intermetallic AcScZn2Al2 (space group P-3m1) by DFT-r2SCAN -> energy above the hull (EAH) 0.0 meV atom⁻¹, atomization energy per atom 3.42 eV atom⁻¹, DOS(EF) 0.49 per eV per atom, band-structure Sommerfeld coefficient γ_band 6.90 mJ/(mol K²), volumetric mass density 5.78 g cm⁻³, heat of formation with spin-orbit effects included -0.471 eV atom⁻¹
Pt4Co4Al (space group I4/mmm) by PBEsol+DMFT -> linear specific heat coefficient γ 130.95 mJ/(mol K²)
Ba2MgRuO6 (barium magnesium ruthenium oxide) (space group Fm-3m) by DFT-r2SCAN -> energy above the hull (EAH) 0.0 meV atom⁻¹, atomization energy per atom 5.28 eV atom⁻¹, DOS(EF) 0.56 per eV per atom, band-structure Sommerfeld coefficient γ_band 13.2 mJ/(mol K²), volumetric mass density 6.30 g cm⁻³
La4InSnN (lanthanum indium tin nitride) (space group Cmcm) by DFT-r2SCAN -> energy above the hull (EAH) 65 meV atom⁻¹, atomization energy per atom 4.69 eV atom⁻¹, DOS(EF) 0.47 per eV per atom, band-structure Sommerfeld coefficient γ_band 7.77 mJ/(mol K²), volumetric mass density 6.22 g cm⁻³, heat of formation with spin-orbit effects included -0.957 eV atom⁻¹
NiAs-type TiS by PBEsol+DMFT -> linear specific heat coefficient γ 4.768 mJ/(mol K²)
LiNbO3-type ZnGeO3 by DFT-r2SCAN -> constant-volume heat capacity at 50 K 10.0 J/(mol K), constant-volume heat capacity at 100 K 33.5 J/(mol K), constant-volume heat capacity at 200 K 71.5 J/(mol K), constant-volume heat capacity at 298 K 93.0 J/(mol K), constant-volume heat capacity at 600 K 115.0 J/(mol K), constant-volume heat capacity at 1000 K 121.0 J/(mol K)
Ba6SnNb4O18 (barium tin niobium oxide) (space group R-3m) by DFT-r2SCAN -> phonon entropy at 50 K 55 J/(mol K), phonon entropy at 100 K 194 J/(mol K), phonon entropy at 200 K 467 J/(mol K), phonon entropy at 298 K 682 J/(mol K), phonon entropy at 600 K 1131 J/(mol K), phonon entropy at 1000 K 1485 J/(mol K)
Ga5P4As (space group Imm2) by DFT-r2SCAN -> wavenumber of the lowest-lying optical phonon at the Brillouin zone centre (negative if imaginary) 73.22 1/cm, average linear CTE at 300 K 5.048 ×10⁻⁶ K⁻¹, Grüneisen parameter at 300 K 0.727, CP(T = 300 K) 220.8 J/(mol K), entropy at 298.15 K 270.4 J/(mol K)
intermetallic Na6ZnSn2 (space group C2/m) by DFT-r2SCAN -> phonon entropy at 50 K 69.3 J/(mol K), phonon entropy at 100 K 169.2 J/(mol K), phonon entropy at 200 K 305.1 J/(mol K), phonon entropy at 298 K 391.5 J/(mol K), phonon entropy at 600 K 545.4 J/(mol K), phonon entropy at 1000 K 659.7 J/(mol K)
intermetallic Sc2Co7 (space group C2/m) by DFT-r2SCAN -> energy above the hull (EAH) 42 meV atom⁻¹, atomization energy per atom 4.71 eV atom⁻¹, DOS(EF) 0.90 per eV per atom, band-structure Sommerfeld coefficient γ_band 19.17 mJ/(mol K²), volumetric mass density 7.16 g cm⁻³
intermetallic NiAu2 (space group I4/mmm) by PBEsol+DMFT -> linear specific heat coefficient γ 7.200 mJ/(mol K²)
TiNbPd (space group P4/nmm) by DFT-r2SCAN -> energy above the hull (EAH) 16 meV atom⁻¹, atomization energy per atom 5.43 eV atom⁻¹, DOS(EF) 0.89 per eV per atom, band-structure Sommerfeld coefficient γ_band 6.30 mJ/(mol K²), volumetric mass density 8.33 g cm⁻³
SrRh2GeAs (space group I4mm) by DFT-r2SCAN -> atomization energy per atom 4.75 eV atom⁻¹, DOS(EF) 0.52 per eV per atom, band-structure Sommerfeld coefficient γ_band 6.10 mJ/(mol K²), volumetric mass density 7.64 g cm⁻³
intermetallic Ca2Ir3Al (space group R-3m) by DFT-r2SCAN -> energy above the hull (EAH) 30 meV atom⁻¹, atomization energy per atom 5.50 eV atom⁻¹, DOS(EF) 0.62 per eV per atom, band-structure Sommerfeld coefficient γ_band 8.70 mJ/(mol K²), volumetric mass density 10.64 g cm⁻³, heat of formation with spin-orbit effects included -0.640 eV atom⁻¹
KEuS2 (space group R-3m) by r2SCAN+rVV10 -> energy above the hull (EAH) 20 meV atom⁻¹, atomization energy per atom 4.24 eV atom⁻¹, DOS(EF) 0.66 per eV per atom, band-structure Sommerfeld coefficient γ_band 6.20 mJ/(mol K²), volumetric mass density 3.94 g cm⁻³
YbNiH3 (ytterbium nickel hydride) (space group Pm-3m) by DFT-r2SCAN -> energy above the hull (EAH) 13 meV atom⁻¹, atomization energy per atom 3.28 eV atom⁻¹, DOS(EF) 0.43 per eV per atom, band-structure Sommerfeld coefficient γ_band 5.15 mJ/(mol K²), volumetric mass density 9.20 g cm⁻³, heat of formation with spin-orbit effects included -0.544 eV atom⁻¹